Q: What does r²SCAN give for Ni21Zn2B6 [Fm-3m]?
A: The G-modulus is 93.1 GPa, the modulus of elasticity is 247 GPa, the Poisson's coefficient ν is 0.33, the volumetric mass density is 8.51 g cm⁻³, the bulk modulus under hydrostatic loading is 236 GPa and the Ranganathan–Ostoja-Starzewski anisotropy index is 0.02.

Task: estimate the r²SCAN result for Ba2CeCu2S5 [C2/m].
Answer: G-modulus 30.7 GPa, modulus of elasticity 77.5 GPa, Poisson's coefficient ν 0.26, volumetric mass density 4.95 g cm⁻³, bulk modulus under hydrostatic loading 53.9 GPa and Ranganathan–Ostoja-Starzewski anisotropy index 0.45

Task: estimate the r²SCAN result for YTaSi [P4/nmm].
Answer: G-modulus 62 GPa and modulus of elasticity 157 GPa

Task: estimate the r²SCAN+U result for Rb8Fe2O7 [P21/c].
Answer: G-modulus 16.5 GPa, modulus of elasticity 43.1 GPa, Poisson's coefficient ν 0.30, volumetric mass density 4.11 g cm⁻³, bulk modulus under hydrostatic loading 36.3 GPa and Ranganathan–Ostoja-Starzewski anisotropy index 0.32

Q: What does r²SCAN+U give for Ni2V2O7 [C2/m]?
A: The G-modulus is 49 GPa and the modulus of elasticity is 132 GPa.

Q: What does r²SCAN give for La2IrIn [Cmcm]?
A: The G-modulus is 22.5 GPa, the modulus of elasticity is 59.5 GPa, the Poisson's coefficient ν is 0.32, the volumetric mass density is 8.35 g cm⁻³, the bulk modulus under hydrostatic loading is 55.6 GPa and the Ranganathan–Ostoja-Starzewski anisotropy index is 0.13.

Q: What does r²SCAN give for SrPtSn [Pnma]?
A: The G-modulus is 30.6 GPa, the modulus of elasticity is 81.2 GPa, the Poisson's coefficient ν is 0.32, the volumetric mass density is 9.11 g cm⁻³, the bulk modulus under hydrostatic loading is 77.0 GPa and the Ranganathan–Ostoja-Starzewski anisotropy index is 0.39.

Task: estimate the r²SCAN result for Ti2Ta2C3 [C2/m].
Answer: G-modulus 142 GPa and modulus of elasticity 355 GPa

Task: estimate the r²SCAN result for Ge5Te2S8 [I-4].
Answer: G-modulus 14 GPa and modulus of elasticity 34 GPa

Task: estimate the r²SCAN+rVV10 result for GaSn2Ge2 [I-4].
Answer: G-modulus 20 GPa and modulus of elasticity 53 GPa

Q: What does r²SCAN give for Au7CdAl2 [I4/mmm]?
A: The G-modulus is 23 GPa and the modulus of elasticity is 65 GPa.

Q: What does r²SCAN+rVV10 give for orthorhombic IrSi?
A: The G-modulus is 100 GPa and the modulus of elasticity is 264 GPa.